Simulation summary

When C16 NiZr2 (No. 140) is calculated with optB86b-vdW, the spin moment of Ni is 0.00 μB.